Computed values

* SrS2O7 [Pa-3]: r2SCAN magnetic moment 0.00 μB/formula unit
* Cu2PdCo4Ni [P4/mmm]: v2-sregTM (remark: another spin order may be lower) total spin moment per formula unit 8.00 μB